formula  space group  case  functional  remark  result
Cd1 Rb2 Se4 Si1  I$\bar{4}$2m, No. 121  -  r²SCAN  -  static permittivity ε$_s$ in the screened Coulomb potential of a point charge 7.8
Ba4 Ge2 Mg1 N6  Fddd, No. 70  -  r²SCAN  -  bulk modulus B 75 GPa
Al3 Mg2 Mo1 S8  R$\bar{3}$m, No. 166  -  r²SCAN  -  shear modulus 37.7 GPa; Young's modulus 98.8 GPa; Poisson's ratio ν 0.31; ρ 2.97 g/cm3; B 86.8 GPa; universal anisotropy index A^U 1.1
padmaite (BiPdSe)  -  -  PBEsol with spin–orbit coupling  -  superconducting energy gap 0.032 meV; London length λ$_L$ 79 nm; coherence length 1900 nm; electronic heat capacity coefficient renormalised by electron-phonon coupling 4.7 mJ/(K² mol of formula units); N_↑(E$_F$) + N_↓(E$_F$) 0.48 per eV per atom; plasma frequency 3.0 eV
Ga1 In5 Sb6  C222, No. 21  -  PBEsol  -  Debye temperature from elastic wave velocities 200.5 K
Au4 Mg1 Pd3  C222, No. 21  -  r²SCAN  -  Pd 4d PDOS at E$_F$ (states/eV/Pd atom) 0.33; Au 5d PDOS at E$_F$ (states/eV/Au atom) 0.10
arsenic(III) selenide (As$_2$Se$_3$)  C2/m, No. 12  valence-band holes  HSE06 with spin–orbit coupling  -  Seebeck coefficient at 900 K and a carrier concentration of 1e+18 cm⁻³ 420 uV/K; Seebeck coefficient at 900 K and a carrier concentration of 1e+19 cm⁻³ 523 uV/K; Seebeck coefficient at 900 K and a carrier concentration of 1e+20 cm⁻³ 330 uV/K; Seebeck coefficient at 900 K and a carrier concentration of 1e+21 cm⁻³ 135 uV/K
pyrite-type PdAs$_2$(100) deposited on tetragonal BaTiO$_3$(210)  -  -  r2SCAN+rVV10  this method failed a lab check: work of separation  work of separation 0.995 J/m2
nitronium nitrate (nitric anhydride)  -  -  r2SCAN+rVV10  -  bulk modulus B 27 GPa
Ir1 O6 Y3  R$\bar{3}$, No. 148  electron carriers  HSE06 with spin–orbit coupling  The electrons are so heavy that they may hop rather than move in bands, which the calculation assumes  Seebeck coefficient at 300 K and a carrier concentration of 1e+18 cm⁻³ -757 uV/K; Seebeck coefficient at 300 K and a carrier concentration of 1e+19 cm⁻³ -559 uV/K; Seebeck coefficient at 300 K and a carrier concentration of 1e+20 cm⁻³ -360 uV/K; Seebeck coefficient at 300 K and a carrier concentration of 1e+21 cm⁻³ -162 uV/K
Fe1 Nb1 Te1  F$\bar{4}$3m, No. 216  -  r²SCAN  -  formation enthalpy 0.1 eV per atom
Cs1 H5 O6 P2  C2/c, No. 15  vacant H site, site 8f at 0.19 0.43 0.4  r2SCAN with HSE06 band edges  By its imaginary polar vibration the perfect crystal would distort at 0 K, and these numbers are for the undistorted form  zero-phonon line for electron capture in charge state 0 6.41 eV; Franck-Condon shift d$_{FC}$ for capture of an electron by a center of charge 0 2.15 eV; mean phonon energy ħω for electron capture at q = 0 99 meV; classical CC-diagram barrier to nonradiative electron trapping by a defect of charge 0 2.11 eV; peak emission energy E$_{em}$ for electron capture at charge 0 (if radiative) 4.26 eV; spectral width of the emission at T = 300 K (e⁻ capture, initial q = 0) 1.11 eV
Co2 Ta1 Ti3  P4/mmm, No. 123  -  r²SCAN  -  magnitude of m$_s$(Co) with SOC 1.39 μB; net μ$_{spin}$ (SOC) 1.70 μB per formula unit
Al1 Co3 U2  P6$_3$/mmc, No. 194  -  r²SCAN  -  bulk modulus B 148 GPa
Ba2 O6 Ta1 Zn1  Fm$\bar{3}$m, No. 225  -  r²SCAN  -  imaginary part of the interband dielectric function at 0.5 eV 13; imaginary part of the interband dielectric function at 0.75 eV 4.7; imaginary part of the interband dielectric function at 1 eV 1.7; imaginary part of the interband dielectric function at 1.25 eV 2.1; imaginary part of the interband dielectric function at 1.5 eV 1.1; imaginary part of the interband dielectric function at 2 eV 0.12
Er(ClO$_4$)$_3$·H$_2$O  P$\bar{1}$, No. 2  -  r²SCAN  -  bulk modulus B 24 GPa